r2SCAN+rVV10 run on Ca2In2S5 [No. 164] finished: hull distance = 40 meV per atom, crystal binding energy relative to isolated atoms = 4.28 eV atom⁻¹, density ρ = 3.48 g/cm³